DFT results

Formula & Space group & Method & Mean distance from S to its 6 nearest neighbours [Å] \\
\hline
Na$_{2}$LaYS$_{4}$ & P2/m, No. 10 & DFT-PBEsol & 2.864 \\